First-principles data

LaCu0.75Pt0.25Ge2 (Cmcm, orthorhombic), randomly mixed alloy / DFT (r2SCAN) / formation energy -0.76 eV per atom
AlSbO4 (Cmmm), at 300 K / DFT (r2SCAN) / frequency below which heat is carried in 100 nm grains (50%) 177 cm-1 / frequency below which heat is carried in 100 nm grains (90%) 364 cm-1
CsSn (P-43n, cubic), 300 K / DFT (r2SCAN) / median free path (heat carriers) 20 nm / median speed (heat carriers) 0.97 km/s / median lifetime (heat carriers) 15 ps
Y3IrCu2Al3 (P-62m, hexagonal) / DFT (r2SCAN) / unscreened plasma energy of free electrons 3.88 eV / least unscreened plasma energy over polarisations 3.59 eV / lowest plasmon 14.50 eV / sunlight absorbed by an opaque piece 43 % / daylight through a 10 nm film 31 % / width of hyperbolic range 0.00 eV
PtRh3 (Pm-3m, cubic) / hybrid DFT (HSE06) / volume 13.9 Å³ per atom
Ca3LaMn2Ir2O12 (P1, triclinic) / r2SCAN+U / formation energy -2.35 eV per atom
MnCo3P4 (Pm, monoclinic) / DFT (r2SCAN) / elastic constant (C46) -1.1 GPa
ZrO(CO3) (zirconium oxycarbonate) (P21/m, monoclinic) / r2SCAN+rVV10 / formation energy -2.54 eV per atom
Ca2Zn2As3 (C2/m) / r2SCAN+SOC (remark: The undoped crystal's own electrons and holes change the coefficient by 10 μV/K or more up to 10¹⁸ per cm³ at 600 K and up to 10¹⁹ at 900 K, and the second set's often at heavier doping and lower temperature too. Those values hang on the gap, and on giving electrons and holes the same relaxation time. r2SCAN usually makes a gap too narrow. HSE06 gives these bands a gap of 0.80 eV) / undoped carriers of each sign (300 K) 1.4e+15 per cm³ / undoped carriers of each sign (600 K) 5.2e+17 per cm³ / undoped carriers of each sign (900 K) 5.1e+18 per cm³
Cs2H6TeO6Cl2 (P21/c, monoclinic) / DFT (r2SCAN) / electron mass (at 2° from c) 0.85 m_e / electron mass (along b) 0.95 m_e / electron mass (at 2° from the normal to the bc plane) 0.98 m_e
TiCrCo2 (P4/mmm, tetragonal) / DFT (r2SCAN) / log moment slope with log volume 1.03 / hydrostatic bulk modulus 182 GPa
SrHgO2 (R-3m, rhombohedral), 600 K / DFT (r2SCAN) / lattice thermal conductivity (a) 4.3 W/(m K) / lattice thermal conductivity (b) 4.3 W/(m K) / lattice thermal conductivity (c) 7.2 W/(m K)
Y3CuS2 (Immm) / DFT (r2SCAN) / plasma frequency 3.03 eV / rms Fermi velocity 3.34 ×10⁵ m/s / resistivity times mean free path 19.4 ×10⁻¹⁶ Ω m² / lowest plasma frequency 2.37 eV / highest plasma frequency 3.80 eV / resistivity times mean free path along best axis 13.1 ×10⁻¹⁶ Ω m²
P63/mmc CuScO2(11-20) on F-43m GaAs(100) / r2SCAN+rVV10 with HSE06 band edges / valence offset (film less substrate) -1.85 eV / conduction offset (film less substrate) 0.494 eV
SrMgInSn2 (I-4m2, tetragonal) / DFT (r2SCAN) / field gradient Vzz (Sn) -16.4 ×10²¹ V/m² / field gradient's asymmetry (Sn) 0.65
Cs3KAu4 (Pmmm, orthorhombic) / DFT (r2SCAN) / electron density of states mass 0.31 m_e / effective density of conduction states at 300 K 4.4e+18 per cm³ / distance to the next conduction band 0.45 eV / hole mass 0.22 m_e / hole density of states mass 0.21 m_e / effective density of valence states at 300 K 2.4e+18 per cm³
V4AgTe8(001) surface (F-43m, cubic), d_slab = 10.9 Å / hybrid DFT (HSE06) / work function 5.25 eV
Fr3Lu(PO4)2 (P-3m1, trigonal), Ca substituting for Lu (CaLu), growth conditions giving the lowest defect formation energy / r2SCAN with HSE06 band edges (remark: further charges may be stable) / formation energy with Fermi level at valence band top (charge 0) 1.06 eV / formation energy with Fermi level at valence band top (charge -1) 2.48 eV
Ge2SiC (P-4m2, tetragonal), uniaxial strain ε = +1.5% along [110] / TASK / density of states within about 0.2 eV of the Fermi level 0.024 states/eV per atom
C20H24N2O14Rb2 (P-1, triclinic) / r2SCAN+rVV10 / gap slope with pressure -121 meV/GPa / calculated gap slope with log volume 2.15 eV / calculated least direct gap slope with log volume 1.01 eV / hydrostatic bulk modulus 17.8 GPa
InAu2Al2P5 (C2221) / SevenNet-0 (machine-learned potential) / shear modulus (Hill average) 20.19 GPa / Young's modulus (Hill average) 55.93 GPa / Poisson's ratio (Hill average) 0.385 / longitudinal speed of sound in a polycrystal 4.486 km/s / transverse speed of sound in a polycrystal 1.940 km/s / elastic Debye temperature 232.2 K
LaMg9Pd2 (I41/amd, tetragonal) / DFT (r2SCAN) / electrons per atom (filled shells, La 5d) 2.9 / band centre from the Fermi level (filled shells, La 5d) -1.22 eV / electrons per atom (filled shells, La 4f) 0.1 / band centre from the Fermi level (filled shells, La 4f) -0.83 eV / electrons per atom (filled shells, Pd 4d) 9.7 / band centre from the Fermi level (filled shells, Pd 4d) -3.11 eV
CaNb4O11 (P6322, hexagonal) / DFT (r2SCAN) / nearest neighbours (Nb–O) 1.96 Å / nearest neighbours (Ca–O) 2.46 Å
CsBaBi2 (P4/mmm, tetragonal) / Meep, on r2SCAN / wire-grid extinction ratio at 365 nm 20.2 dB / wire-grid transmittance at 365 nm 68 %
Tl2HgGeTe4 (I-42m) / r2SCAN+rVV10 / nearest neighbours (Ge–Te) 2.62 Å / nearest neighbours (Hg–Te) 2.87 Å / nearest neighbours (Tl–Te) 3.49 Å
Mg3Te2Se (Cc, monoclinic), Mn substituting for Mg (MnMg), at (0.03, 0.42, 0.02), Wyckoff 4a / r2SCAN+rVV10 with HSE06 band edges (remark: further charges may be stable) / zero phonon line (electron capture at charge +1) 2.96 eV / relaxation energy (electron capture at charge +1) 0.23 eV / mean phonon energy (electron capture at charge +1) 28 meV / emission peak if radiative (electron capture at charge +1) 2.73 eV
VGaF3 (Pm-3m, cubic), +2% equibiaxial strain in (001) / DFT (PBEsol) / largest spin moment on one atom 2.235 μB / energy relative to the unstrained cell 6.030 meV/atom / mean in-plane stress, positive in tension 3.431 GPa
Lu2PdAg (P4/mmm), +1.5% uniaxial strain along [110], other dimensions held / DFT (PBEsol) / lowest optical phonon at the zone centre (negative if imaginary) 65.49 cm⁻¹
Ti2V3S4Se6 (P3m1, trigonal) / DFT (LDA) / density of states within about 0.4 eV of the Fermi level 0.627 states/eV per atom / spin polarisation near the Fermi level 18.12 % / largest spin moment on one atom 0.809 μB
MoSe2 on GaSe / r2SCAN+rVV10 / binding energy 14.4 meV/Å² / spacing 3.53 Å / interface dipole 0.0365 eV
B2 iron monosilicide / r2SCAN+DMFT at 600 K with a fixed double counting (remark: with mostly assumed scattering) / electrons' thermal conductivity at 600 K by DMFT 20.7 W/(m K)
CoTi(PO4)2 (P-1, triclinic) / r2SCAN+U / formation energy -2.52 eV per atom